DFT results

monoclinic C₉H₇N₃O in #15 / r²SCAN+rVV10 / electron band mass 4.70 mₑ
L10 VRh (101) surface, terminated by VRh over VRh / r2SCAN / displacement of surface rhodium atoms away from the middle of the slab -0.05 angstrom / displacement of surface vanadium atoms away from the middle of the slab -0.13 angstrom
cubic YScF₆ (yttrium scandium fluoride) in #225, n-type conduction / r²SCAN + spin-orbit coupling / Seebeck coefficient S at T = 600 K and doping concentration 1e+18 cm⁻³ -826 uV/K / Seebeck coefficient S at T = 600 K and doping concentration 1e+19 cm⁻³ -628 uV/K / Seebeck coefficient S at T = 600 K and doping concentration 1e+20 cm⁻³ -430 uV/K / Seebeck coefficient S at T = 600 K and doping concentration 1e+21 cm⁻³ -231 uV/K
cubic Li-Ni compound LiNi₇ in #225, fixed PtNi₇ cell / HSE06 (remark: without LO-TO splitting) / highest optical phonon frequency at Γ 387 cm^-1
rhombohedral Y-Fe-Al compound Y₂Fe₃Al in #166 / PBEsol / net magnetic moment μ 0.0 μB per atom
tetragonal Fe-Co-Al compound Fe₂CoAl in #99 / r2SCAN / V_zz(Co) -0.95 ×10²¹ V/m² / Co quadrupolar asymmetry parameter η_Q 0.00 / magnitude of the Co quadrupole coupling constant 9.63 MHz / highest nuclear quadrupole resonance frequency of cobalt 2.06 MHz / V_zz(Al) 0.02 ×10²¹ V/m²
monoclinic C₇H₆Br₂N₄Zn in #14 / r²SCAN+rVV10 / calculated VBM–CBM gap 3.3 eV
triclinic C₅H₁₆CrN₂O₄ in #2 / HSE06 / calculated minimum direct energy gap 4.73 eV / calculated E_g^SOC 4.68 eV